r2SCAN meta-GGA run on orthorhombic TiPTe (Immm) finished: zz component of the Te electric-field-gradient tensor in its principal axis system = 13.2 ×10²¹ V/m², ηQ(Te) = 0.50
r2SCAN + spin-orbit coupling run on tetragonal Zn2CdMgO4 (I-42m) finished: electrical conductivity per relaxation time σ/τ of the undoped material at 900 K = 0.0025 ×10¹⁸ per Ω m s
r2SCAN meta-GGA run on rhombohedral HfSc2CaO6 (R-3) finished: lowest zone-center optical phonon frequency (negative if imaginary) = 122.5 1/cm, mean electronic dielectric constant ε∞ = 3.630, zero-frequency electronic refractive index (directional average) = 1.905, signed birefringence (nε − nω) = -0.276
r2SCAN meta-GGA run on monoclinic Na2HPO3 (P21/c) finished: computed lowest direct bandgap = 6.64 eV
HSE06 + spin-orbit coupling run on half-Heusler MgCuSb (F-43m), electrons finished: thermoelectric power at 900 K and a carrier density of 1e+18 cm⁻³ = -1 μV K⁻¹, thermoelectric power at 900 K and a carrier density of 1e+19 cm⁻³ = -2 μV K⁻¹, thermoelectric power at 900 K and a carrier density of 1e+20 cm⁻³ = -5 μV K⁻¹, thermoelectric power at 900 K and a carrier density of 1e+21 cm⁻³ = -30 μV K⁻¹
r2SCAN meta-GGA run on orthorhombic CrWV (Cmcm) finished: interband imaginary permittivity ε″ at 0.5 eV = 73, interband imaginary permittivity ε″ at 0.75 eV = 56, interband imaginary permittivity ε″ at 1 eV = 43, interband imaginary permittivity ε″ at 1.25 eV = 37, interband imaginary permittivity ε″ at 1.5 eV = 31, interband imaginary permittivity ε″ at 2 eV = 27
HSE06 hybrid DFT run on wurtzite MgSe (P63mc) finished: lowest zone-center optical phonon frequency (negative if imaginary) = 60.02 1/cm
HSE06 hybrid DFT run on alpha-quartz SiO2, S-for-O substitution adjacent to F at an interstitial site (remark: shallow levels aren't counted) finished: lowest charge at which the defect is stable = -1 e
r2SCAN meta-GGA run on (001) monoclinic NiSi3P3 surface (P21), Si-terminated, with SiP beneath finished: Δz of surface Si (positive away from the slab center) = 0.04 Å
r2SCAN meta-GGA run on MoCu (Pmmn) finished: electronic density of states near the Fermi level (within about 0.2 eV) = 0.576 states/eV per atom, Fermi-surface average of vF = 4.425 10⁵ m/s, direction-averaged Drude plasma frequency = 5.133 eV, ρ × λ (directional average) = 10.46 10⁻¹⁶ Ω m²
HSE06 hybrid DFT run on wurtzite ZnO (P63mc), In on Zn's site next to interstitial H finished: E_bind for EF at the VBM (isolated defects minus complex) = -0.52 eV, E_bind for EF at midgap (isolated defects minus complex) = -0.52 eV, E_bind for EF at the CBM (isolated defects minus complex) = -0.37 eV, E_bind for neutral defects (isolated defects minus complex) = -0.37 eV
r2SCAN meta-GGA run on Hf6SnBi (Pm-3) finished: Bi 6s electron count per atom (filled states) = 1.5, band center ε_6s − EF of occupied Bi states = -12.19 eV, Bi 6p electron count per atom (filled states) = 3.5, band center ε_6p − EF of occupied Bi states = -4.10 eV
r2SCAN meta-GGA run on tetragonal MnCrNb2 (P4/mmm) finished: Nb 4d partial density of states at the Fermi level per eV per Nb atom = 0.25, Cr 3d partial density of states at the Fermi level per eV per Cr atom = 0.63, Mn 3d partial density of states at the Fermi level per eV per Mn atom = 0.46
r2SCAN meta-GGA run on Th3PuO8 (R-3m) finished: m*_DOS (electrons) = 11 m₀, electron effective density of states (Nc) at 300 K = 9.4e+20 cm⁻³, CB1–CB2 separation within the CBM spin channel = 0.00 eV, energy of the opposite-spin conduction band minimum above the CBM = 0.92 eV, effective mass (holes) = 19 m₀, DOS effective mass m*_DOS (holes) = 8.0 m₀
HSE06 hybrid DFT run on cubic Sn3La4 (I-43d) finished: cell volume per atom = 34.0 Å³/atom
r2SCAN+U run on monoclinic Ti3Nd3O8Se2 (P21/m) finished: m*_DOS (electrons) = 2.6 m₀, electron effective density of states (Nc) at 300 K = 1e+20 cm⁻³, CB1–CB2 separation within the CBM spin channel = 0.01 eV, effective mass (holes) = 24 m₀, DOS effective mass m*_DOS (holes) = 8.3 m₀, 300 K effective density of valence-band states NV = 6e+20 cm⁻³
r2SCAN meta-GGA run on tetragonal Al2Rh2CoFeTi2 (P-4m2) finished: Fermi-level density of states = 0.17 per eV per atom
r2SCAN meta-GGA run on orthorhombic CoZr2N (Cmcm) finished: magnetic moment = 0.00 μB/atom
PBEsol+DMFT run on trigonal FeRuSrO6 (P-31c), -4.5% biaxial strain in (0001), no Poisson relaxation finished: largest lasting magnetic moment of any d shell in the paramagnetic regime = 2.808 μ_B, largest equal-time local magnetic moment of any d shell = 3.060 μ_B
GGA-PBEsol run on trigonal Zn5MgS5Se (P3m1) (remark: without LO-TO splitting) finished: highest Γ-point phonon frequency = 392 1/cm
r2SCAN + spin-orbit coupling run on Pb2ZrTiO6 (P4mm), holes finished: thermoelectric power at 600 K and a carrier density of 1e+18 cm⁻³ = 590 μV K⁻¹, thermoelectric power at 600 K and a carrier density of 1e+19 cm⁻³ = 393 μV K⁻¹, thermoelectric power at 600 K and a carrier density of 1e+20 cm⁻³ = 203 μV K⁻¹, thermoelectric power at 600 K and a carrier density of 1e+21 cm⁻³ = 69 μV K⁻¹
r2SCAN meta-GGA run on cubic Ga4Ru4Sr3 (I-43m) finished: K0 = 88 GPa
r2SCAN meta-GGA run on tetragonal Fe25Ba6S27 (P-4m2) finished: saturation magnetization = 0.25 T
r2SCAN+D3(BJ) run on ZrTiTe4 (P2/m) finished: cell volume per atom = 28.8 Å³/atom